ZrMoN (space group Pmn2_1, No. 31) was studied in HISS, where its volume of the unit cell equals 80.67 Å³ and its number of formula units Z equals 2.
Within DFT-r2SCAN, Ag2Au8Zn3 (space group Cmmm, No. 65) is found to have a unit cell volume of 470.1 Å³ and a number of formula units Z of 2.